First-principles data

With PET-OMat-S (machine-learned potential), we obtain for Na₃GdBr₆ (space group R3, #146) a cell volume (hexagonal axes) of 974.6 Å³ and a number of atoms in the cell of 30.